DFT results

monoclinic Ti$_{2}$Nb$_{3}$MoC$_{6}$ (C2/m); linear response in r2SCAN; electron-phonon coupling parameter λ$_{el}$-ph: 0.95
cubic Pd$_{3}$CdH (Pm$\bar{3}$m); linear response in r2SCAN; electron-phonon coupling parameter λ$_{el}$-ph: 0.53